When Co3Ni (P-6m2) is calculated with DFT (r2SCAN), the μ$_{0M}$ is 1.67 T and the spin polarization at the Fermi level is -65 %.
We ran r2SCAN+rVV10 on C14H13CoNO7 (P-1) and found that its μ$_{0M}$ is 0.11 T.
When Co$_{2}$Fe$_{15}$Y$_{2}$ (R-3m, rhombohedral) is calculated with DFT (r2SCAN), the μ$_{0M}$ is 1.88 T and the spin polarization at the Fermi level is -45 %.
When V$_{2}$CoCuO$_{7}$ (P1, triclinic) is calculated with r2SCAN+U, the μ$_{0M}$ is 0.18 T.